Simulation summary

LiZnBO3 in P-1 by r2SCAN+rVV10 → cell volume (12 atoms) 114.7 Å³
orthorhombic CsTa13GaTe4 in Pmmm by DFT-r2SCAN → cell volume (19 atoms) 433.8 Å³
orthorhombic SiGeCl4 in Pmn2_1 by HSE06+D3 → unit cell volume 364.9 Å³, number of formula units Z 2
orthorhombic SrIrPb2 in Cmcm by rev-vdW-DF2 → volume of the unit cell 415.0 Å³, number of formula units Z 4
hexagonal ordered Zn0.75Hg0.25Te in P6_3mc by MACE-MPA-0 (machine-learned potential) → conventional cell volume (16 atoms) 503.7 Å³
orthorhombic RbBBr4 in Cmcm by r2SCAN+rVV10 → unit cell volume (24 atoms) 790.6 Å³
rhombohedral Ba2BiTaO6 in R-3 by DFT-PBEsol → cell volume V (hexagonal axes, Z = 3) 466.7 Å³
CsSnIBr2 perovskite in P4/mmm by DFT-PBEsol → unit cell volume (5 atoms) 206.4 Å³
hexagonal Ta2Nb2MoP5 in P-6m2 by DFT-PBEsol → conventional cell volume (20 atoms) 304.7 Å³, volume per atom 15.23 Å³
LaPdGa2Si in I4mm by DFT-PBEsol → volume of the unit cell 189.4 Å³, number of atoms in the cell 10
orthorhombic MgTi2O4 in Cmcm by MACE-MPA-0 (machine-learned potential) → cell volume 282.6 Å³, number of formula units Z 4
tetragonal HfAuSiAs in P4/nmm by MACE-MPA-0 (machine-learned potential) → unit cell volume 141.9 Å³, number of formula units Z 2
orthorhombic TaW3N4 in Amm2 by DFT-r2SCAN → cell volume (Z = 2) 165.1 Å³
orthorhombic Y3Ni2BeB6 in Cmmm by DFT-r2SCAN → unit cell volume (Z = 4) 547.2 Å³
monoclinic In2Al3As5 in C2 by DFT-PBEsol (remark: doubtful) → conventional cell volume 496.6 Å³, number of formula units Z 2
orthorhombic ScMgSi in Pnma by DFT-PBE → unit cell volume 229.7 Å³, number of formula units Z 4
tetragonal NaMn4F13 in I-4 by PBE+U → cell volume 430.6 Å³, number of atoms in the cell 36
TiTaMoB6 in P-6m2 by DFT-r2SCAN → volume of the unit cell (Z = 1) 78.93 Å³
Cd2Zn5S5Te2 in R3m by vdW-DF2 → cell volume V (hexagonal axes) 1110 Å³, number of atoms in the cell 42
monoclinic Cd5(BO3)3F in Cm by r2SCANh → unit cell volume 429.5 Å³, number of formula units Z 2
Ag2ZnSiO4 in Pc by PET-MAD-S 1.6 (machine-learned potential) → volume of the unit cell 207.6 Å³, number of formula units Z 2
orthorhombic Ga3As2Sb in Imm2 by revPBE → cell volume (Z = 2) 317.3 Å³
trigonal K2SrPbSi2O7 in P3 by vdW-DF3-opt1 → unit cell volume 213.3 Å³, number of formula units Z 1
monoclinic Fr2CsI3Cl6 in C2/m by DFT-HSE06 → unit cell volume 927.5 Å³, number of atoms in the cell 24, volume per atom 38.65 Å³